Pd2ZrO6 [P-31m] by r²SCAN => energy above the convex hull 53 meV per atom, cohesive energy (E_coh) 4.93 eV/atom, crystal density 6.53 g/cm3